Computed values

Calculations on a crystalline molybdenum gate on a-HfO₂ with r2SCAN with HSE06 band edges (remark: a learned potential made the glass; doubtful) yield a ΦBp of 3.888 eV.
Calculations on Ba₂Zn₄In₃Sn (space group P-4m2) with r2SCAN meta-GGA yield a reflectance at 450 nm of 56 %, a reflectance at 550 nm of 54 %, a reflectance at 633 nm of 56 % and a reflectance at 650 nm of 56 %.
With r2SCANh, we obtain for BaAg₂SiO₄ (space group I222) a theoretical VBM–CBM gap of 1.9 eV.
Calculations on Al on Mg's site in Mg2ZnTe3 (space group Cc) (site 4a at 0 0.08 0) with DD-RSH-CAM yield a (1+/1-) transition level above the valence band of 2.85 eV and a (1+/1-) transition level below the conduction band of 0.69 eV.
Calculations on Sr₂LaF₈ (space group Immm) with r2SCAN meta-GGA yield an average Bader volume per Sr atom of 15.7 Å³, an average Bader volume per La atom of 17.2 Å³ and an average Bader volume per F atom of 13.0 Å³.
Calculations on TiCo₂As₂ (space group P-3m1) (uniaxial strain ε = +1% along [1-100]) with r2SCAN meta-GGA yield a V/N of 15 Å³ per atom.
Calculations on Sr2ScGaSe5 (space group Cmc21) (at 300 K) with r2SCAN+rVV10 yield a median mean free path of heat carriers of 20 nm, a median vg of heat-carrying phonons of 1.9 km s⁻¹ and a median τph (heat carriers) of 9.3 ps.
Calculations on Sr₂PtZnN (space group P4/mmm) (in the Sr₂NiZnN lattice) with DFT-LDA (remark: doubtful) yield a near-Fermi-level density of states (DOS, window half-width ≈ 0.2 eV) of 0.585 states/eV per atom.